Calculated properties

- monoclinic TlBS₃ (Cc): r²SCAN energy above the convex hull 7 meV per atom, cohesive energy Ec 3.88 eV per atom, density 4.68 g cm⁻³, formation energy per atom including spin-orbit coupling -0.422 eV per atom
- orthorhombic La₂AgInTe₅ (lanthanum silver indium telluride) (Cmc2₁): r²SCAN + spin-orbit coupling r2SCAN gap with SOC 0.74 eV
- rhombohedral V-Cr-Ga compound V₃Cr₃Ga₂ (R32): r²SCAN mean atomic spin moment of vanadium including its induced spin density 2.07 μB, mean atomic spin moment of chromium including its induced spin density 2.58 μB
- melt-quenched amorphous Ge–Si–As–Se (17 at.% Ge, 15 at.% Si, 8 at.% As and 60 at.% Se): r²SCAN+rVV10 (remark: a learned potential made the glass) density 3.90 g cm⁻³